DFT results

crystal, space group, theory, result
trigonal GaSnCsCl6, No. 149, MS-B86bl, cell volume (9 atoms) 338.5 Å³
cubic AuPdYMg, No. 216, r²SCAN, unit-cell volume (Z = 4) 315.6 Å³; volume per atom 19.72 Å³